According to HSE06, HfTiV10 (C2/m) has a unit cell volume of 341.3 Å³ and a number of formula units Z of 2.
According to r²SCAN, tellurium monoiodide (TeI) (R-3m) has a unit cell volume (hexagonal axes) of 458.0 Å³, a number of atoms in the cell of 12 and a volume per atom of 38.17 Å³.
According to r²SCAN, La2In3Sn3 (Pmmm) has a unit cell volume (Z = 1) of 219.0 Å³.
At the r²SCAN level, PdRu2O4 (Pmn21) shows a unit cell volume (Z = 10) of 790.3 Å³ and a volume per atom of 11.29 Å³.
According to r²SCAN+D4, BaYb2CuO5 (Pnma) has a unit cell volume of 472.7 Å³, a number of formula units Z of 4 and a volume per atom of 13.13 Å³.
According to r²SCAN, HfTiN2 (P63/mmc) has a unit cell volume (8 atoms) of 84.24 Å³ and a volume per atom of 10.53 Å³.
According to r²SCAN, K2PbCuBr6 (Fm-3m) has a unit cell volume of 1299 Å³ and a number of formula units Z of 4.
According to r²SCAN, Cs2NaTiBr6 (Fm-3m) has a unit cell volume (Z = 4) of 1327 Å³.
According to PBEsol, VW2 (I4/mmm) has a unit cell volume (Z = 2) of 88.15 Å³.
According to PBE, S (Pm-3m) has a unit cell volume (1 atom) of 17.25 Å³.
At the PBEsol level, SrPd4In (F-43m) shows a unit cell volume (24 atoms) of 439.4 Å³.
According to r²SCAN, Ga2GeO5 (Pnma) has a unit cell volume of 380.8 Å³ and a number of formula units Z of 4.
At the PET-OMAD-S+D3(BJ) (machine-learned potential) level, InGa2Te3 (C2/m) shows a unit cell volume (Z = 4) of 695.0 Å³ and a volume per atom of 28.96 Å³.
According to r²SCAN, La2RuH6 (Fm-3m) has a unit cell volume of 426.2 Å³ and a number of atoms in the cell of 36.
According to r²SCAN, LuSn2NbO6 (I4/m) has a unit cell volume (20 atoms) of 274.4 Å³.
At the PET-OMat-S (machine-learned potential) level, NbFeP (F-43m) shows a unit cell volume of 173.2 Å³ and a number of atoms in the cell of 12.
At the HSE12s level, GaCu2Ag (P4/mmm) shows a unit cell volume (4 atoms) of 57.19 Å³.
According to PET-OMat-S (machine-learned potential), Ag2SnTe3 (Imm2) has a unit cell volume (Z = 2) of 414.0 Å³ and a volume per atom of 34.50 Å³.
At the r²SCAN level, Ag5Sn (P-62m) shows a unit cell volume (Z = 1) of 109.5 Å³ and a volume per atom of 18.24 Å³.
At the PBEsol level, θ-CuAl2 (I4/mcm) shows a unit cell volume (Z = 4) of 173.4 Å³.
At the r²SCAN level, Sm2Hf2O7 pyrochlore shows a unit cell volume (Z = 8) of 1185 Å³ and a volume per atom of 13.47 Å³.
At the PET-OMat-S (machine-learned potential) level, zinc-blende GaN (F-43m) shows a unit cell volume of 94.06 Å³ and a number of atoms in the cell of 8.
At the r²SCAN level, V6FeRu (Pm-3) shows a unit cell volume (Z = 1) of 103.9 Å³ and a volume per atom of 12.99 Å³.
At the r²SCAN level, Mg2NF (I41/amd) shows a unit cell volume of 175.0 Å³ and a number of atoms in the cell of 16.